Computed values

Within r2SCAN+rVV10, Rb2CaUS4 (P2/m) is found to have a hole mass (along b) of 0.70 m_e and a hole mass (at 13° from [101]) of 27 m_e.
Within r²SCAN, Na₅CuO₄ (P4/nmm) is found to have a hole mass (in the ab plane) of 2.0 m_e and a hole mass (along c) of 7.5 m_e.
K₄Ac₃US₈ (R-3m) was studied in r2SCAN+rVV10, where its hole mass (in the ab plane) equals 2.7 m_e.
CaNi₂(PO₄)₂ (R-3) was studied in r2SCAN+U, where its hole mass (in the ab plane) equals 7.5 m_e and its hole mass (along c) equals 9.8 m_e.
Within r²SCAN, α-tantalum oxyphosphate is found to have a hole mass (in the ab plane) of 2.6 m_e and a hole mass (along c) of 1.8 m_e.
Within r²SCAN, K₄Zn₂GeSi (Amm2) is found to have a hole mass (along a) of 0.81 m_e, a hole mass (along b) of 0.93 m_e and a hole mass (along c) of 2.5 m_e.
Within r2SCAN+U, Mn5Cr4O12 (P-1) is found to have a hole mass (at 2° from a) of 1.6 m_e, a hole mass (at 17° from the normal to the ac plane) of 5.8 m_e and a hole mass (at 17° from [01−1]) of 34 m_e.
CaLa₂VO₆ (R-3) was studied in r2SCAN+U, where its hole mass (in the ab plane) equals 19 m_e and its hole mass (along c) equals 24 m_e.